Task: estimate the r2SCAN result for FeCo$_3$ in #139.
Answer: magnetic moment per atom 2.04 μB/atom

Q: What does r2SCAN give for Ga$_6$N$_5$P in #157 (remark: without LO-TO splitting)?
A: The maximum zone-center phonon frequency (no LO-TO splitting) is 661 1/cm.

Q: What does r2SCAN give for NaPtCd$_2$ in #225?
A: The unscreened free-carrier plasma energy ħω_p is 7.14 eV, the position of the lowest plasmon resonance is 7.93 eV, the localised surface plasmon Q factor (−ε$_1$/ε$_2$) for 633 nm light is 1.9, the total solar absorptance of an opaque surface is 25 %, the visible transmittance T$_{vis}$ at a film thickness of 10 nm is 48 % and the average interband dielectric loss factor ε″ over the 800–2500 nm band is 27.

Q: What does HSE06 give for CoMn$_2$V$_3$(PO$_4$)$_6$ in #1?
A: The calculated direct band gap is 1.36 eV.

Task: estimate the r2SCAN result for La$_3$RuPd$_2$ in #123.
Answer: worst-axis ρ$_{0λ}$ 19.8 ×10⁻¹⁶ Ω m²

Task: estimate the r2SCAN result for CeIr3Si2 in Imma.
Answer: Ce-projected spin moment magnitude from a calculation with spin-orbit coupling 0.81 μB and spin contribution to the total magnetic moment with SOC 0.79 μB per formula unit

Task: estimate the r2SCAN result for the Ba$_2$Sc$_2$(B$_2$O$_5$)(BO$_3$)$_2$(101) surface in #15 (outermost layer half a layer of ScO$_2$, subsurface BO).
Answer: Δz of surface Sc (positive away from the slab center) -0.32 Å

Task: estimate the r2SCAN result for ScPd$_8$Ga$_2$ in #12.
Answer: unscreened free-carrier plasma energy ħω_p 4.11 eV, lowest bare plasma energy over all polarisations 3.61 eV, localised surface plasmon Q factor (−ε$_1$/ε$_2$) for 633 nm light 0.25, total solar absorptance of an opaque surface 38 %, visible transmittance T$_{vis}$ at a film thickness of 10 nm 25 % and hyperbolic bandwidth 0.00 eV

Q: What does r2SCAN give for CaPd2F8 in C2/m?
A: The n-type DOS effective mass is 11 m_e, the effective DOS N$_c$ (T = 300 K) is 8.6e+20 cm⁻³, the energy separation to the next conduction band of the same spin is 0.00 eV, the hole mass is 1.9 m_e, the m$_h$* (DOS) is 11 m_e and the N$_V$ (300 K) is 9e+20 cm⁻³.

Task: estimate the HSE06 result for Cd$_2$Hg$_2$S$_3$Se in #6 ((010)-plane biaxial strain: -0.75%).
Answer: volume 26.4 Å^3/atom

Q: What does r2SCAN give for Ti$_5$CN$_3$ in #1?
A: The volumetric mass density is 5.08 g/cm3, the decomposition energy (negative if stable) is 15 meV atom⁻¹, the E$_{coh}$ is 6.66 eV per atom and the density of states at the Fermi level is 0.41 per eV per atom.

Q: What does r2SCAN+rVV10 give for GeSiTe3 in P21/c?
A: The K$_0$ is 11 GPa.